compound & symmetry & functional & momentum relaxation time τ_m for holes [fs] & hole mobility along the highest-mobility axis (full matrix elements) [cm² V⁻¹ s⁻¹] & abs(S) at n_h = 10¹⁸ cm⁻³ (same model) [μV/K] & density of states effective mass m*_d of holes from HSE06 bands [m_0] & electron weighted mobility μ_w (mobility × DOS mass^(3/2)) [cm² V⁻¹ s⁻¹] & weighted hole mobility μ(m*_DOS/m_e)^(3/2) [cm² V⁻¹ s⁻¹] \\
\hline
rock-salt BaO & Fm-3m & PBEsol, with HSE06's band energies & 6 & 11 & 590 & 3.14 & 56 & 62 \\